DFT results

PbCdSSe (R3m, no. 160) by DFT (PBEsol) -> volume of the unit cell (hexagonal axes) 332.7 Å³, number of atoms in the cell 12
Zr11Co4Al9 (Cmmm) by r2SCAN meta-GGA -> volume of the unit cell 864.5 Å³, number of atoms in the cell 48
zinc-blende SiGe (F-43m) by optB88-vdW -> volume of the unit cell 177.3 Å³, number of formula units Z 4
PtHg2 (P4/mmm) by DFT (PBEsol) -> volume of the unit cell 65.76 Å³, number of atoms in the cell 3